According to r2SCAN+rVV10, Sr2Au2Bi [Immm] has an absorption cross section per unit volume of a small sphere in water from 400 to 700 nm of 18 μm²/μm³ and an absorption cross section per unit volume of a small sphere in water from 700 to 1350 nm of 6.1 μm²/μm³.
According to r2SCAN, orthorhombic Pd2Pt5Al [#55] has an absorption cross section per unit volume of a small sphere in water from 400 to 700 nm of 13 μm²/μm³ and an absorption cross section per unit volume of a small sphere in water from 700 to 1350 nm of 2.6 μm²/μm³.
According to r2SCAN, tetragonal ordered SrIn0.5Al3.5 [#115] has an absorption cross section per unit volume of a small sphere in water from 400 to 700 nm of 8.6 μm²/μm³ and an absorption cross section per unit volume of a small sphere in water from 700 to 1350 nm of 4.4 μm²/μm³.
According to r2SCAN, tetragonal Pd7SbTe2 [#139] has an absorption cross section per unit volume of a small sphere in water from 400 to 700 nm of 26 μm²/μm³ and an absorption cross section per unit volume of a small sphere in water from 700 to 1350 nm of 6.2 μm²/μm³.
At the r2SCAN level, orthorhombic Ti3SnC [#63] shows an absorption cross section per unit volume of a small sphere in water from 400 to 700 nm of 14 μm²/μm³ and an absorption cross section per unit volume of a small sphere in water from 700 to 1350 nm of 5.7 μm²/μm³.
At the r2SCAN level, tetragonal BaZn2In2 [#139] shows an absorption cross section per unit volume of a small sphere in water from 400 to 700 nm of 16 μm²/μm³ and an absorption cross section per unit volume of a small sphere in water from 700 to 1350 nm of 7.1 μm²/μm³.
According to r2SCAN, hexagonal ordered Zr0.75Ti0.25 [#194] has an absorption cross section per unit volume of a small sphere in water from 400 to 700 nm of 12 μm²/μm³ and an absorption cross section per unit volume of a small sphere in water from 700 to 1350 nm of 3.8 μm²/μm³.
According to r2SCAN, La3Al3Sn2 [Cmcm] has an absorption cross section per unit volume of a small sphere in water from 400 to 700 nm of 15 μm²/μm³ and an absorption cross section per unit volume of a small sphere in water from 700 to 1350 nm of 5.8 μm²/μm³.